First-principles data

NiCuIn [P3m1] by PBE -> conventional cell volume (3 atoms) 44.37 Å³
TiNb2Mo3 [Amm2] by PET-MAD-S 1.6 (machine-learned potential) -> unit cell volume (12 atoms) 199.4 Å³, volume per atom 16.62 Å³
LiNbO3 [P-1] by r2SCAN -> volume of the conventional unit cell (Z = 2) 123.1 Å³
HoNiSe [P63/mmc] by r2SCAN -> conventional cell volume 106.4 Å³, number of formula units Z 2, volume per atom 17.73 Å³
YCu4Ga [Cmmm] by PBEsol -> unit cell volume 177.0 Å³, number of atoms in the cell 12
beta-CuI [P-3m1] by r²SCAN+rVV10 -> volume of the conventional unit cell 105.1 Å³, number of formula units Z 2, volume per atom 26.28 Å³
BiVO4 [Cc] by r2SCAN -> unit cell volume (Z = 4) 308.6 Å³, volume per atom 12.86 Å³
Zr3HfCN3 [P4/mmm] by r2SCAN -> unit cell volume 97.41 Å³, number of atoms in the cell 8
Cs2TlInF6 [Fm-3m] by PBEsol -> cell volume (Z = 4) 832.0 Å³
LuGaO3 [P63cm] by r2SCAN -> unit-cell volume (30 atoms) 354.0 Å³
Cs3LiPb4 [Cmcm] by r2SCAN -> cell volume 1520 Å³, number of formula units Z 4
SiGe [I-4m2] by PBE -> cell volume V 69.51 Å³, number of formula units Z 2
InB3N4 [P-4m2] by r²SCAN+D3(BJ) -> volume of the conventional unit cell 61.69 Å³, number of formula units Z 1
PbRuO3 [I4/mcm] by r2SCAN -> unit-cell volume 247.7 Å³, number of atoms in the cell 20
Al3GaS4Se2 [Cm] by LDA -> unit cell volume (20 atoms) 465.3 Å³
Na6O2BrI [P4/mmm] by PBE -> volume of the conventional unit cell (10 atoms) 204.4 Å³, volume per atom 20.44 Å³